Calculated properties

ζ-dimanganese nitride, isolated As solute atom
functional: r²SCAN
ΔH_sol(As on N site): 1.17 eV
enthalpy of solution of As substituting for N at the solubility limit: 2.19 eV
volume change per As atom substituting for N: 20.0 Å^3